Calculations on CuTi$_{2}$S$_{4}$ (No. 12) with r²SCAN yield a unit cell volume (Z = 2) of 236.7 Å³. With r2SCAN+rVV10, we obtain for CsLa$_{2}$Ni$_{2}$Se$_{2}$ (No. 166) a unit cell volume (hexagonal axes, 21 atoms) of 581.5 Å³. With r2SCAN+D3(BJ), we obtain for Ta2NbPtS8 (Pmm2) a unit cell volume of 234.1 Å³, a number of atoms in the cell of 12 and a volume per atom of 19.51 Å³. With r²SCAN, we obtain for NaGdCu$_{2}$F$_{8}$ (No. 97) a unit cell volume of 300.5 Å³ and a number of formula units Z of 2.